Calculated properties

formula & symmetry & functional & figure of merit zT at 600 K and optimal hole doping, with κ$_{l}$ scaled from its 300 K value \\
\hline
tetragonal CZTS (Cu$_{2}$ZnSnS$_{4}$) & I$\bar{4}$, No. 82 & derived from AMSET without the carriers' screening of phonons (r2SCAN's bands fitted to HSE06's, with spin-orbit coupling), and from the phonons' Boltzmann equation (r2SCAN) & 0.394 \\
AcAs & Fm-3m & derived from AMSET without the carriers' screening of phonons (r2SCAN's bands fitted to HSE06's, with spin-orbit coupling), and from the phonons' Boltzmann equation (r2SCAN) & 0.2368 \\
rhombohedral CdGaSbTe & R3m, No. 160 & derived from AMSET without the carriers' screening of phonons (r2SCAN's bands fitted to HSE06's, with spin-orbit coupling), and from the phonons' Boltzmann equation (r2SCAN+rVV10) & 0.303 \\